DFT results

formula & space group & functional & reciprocal dispersive power & polarization anisotropy of the absorption onset [eV] & ion-clamped dielectric constant within the independent-particle approximation (IPA) & maximum theoretical power conversion efficiency (PCE) of a solar absorber layer 500 nm thick [%] & absorption coefficient at 230 nm [per μm] & observed \\
\hline
monoclinic ZrO$_{2}$ & P2$_{1}$/c & r²SCAN with independent particles and G0W0's gap & 43.5 & 0.56 & 4.35 & 0.0 & 0.00 & ZrO2 (phase not stated): electronic permittivity = 4.8 (from refractive index squared) \\